{"formula": "GexCd1−xTe (x = 0.622)", "sg": "R3m", "case": "random substitutional alloy", "xc": "r2SCAN+rVV10", "average first-neighbour Ge–Te interatomic distance [Å]": 3.01, "average first-neighbour Cd–Te interatomic distance [Å]": 3.03}
{"formula": "(LaxLu1−x)2O3 (x = 0.104)", "sg": "Ia-3", "case": "random substitutional alloy", "xc": "r²SCAN", "average first-neighbour La–O interatomic distance [Å]": 2.39, "average first-neighbour Lu–O interatomic distance [Å]": 2.24}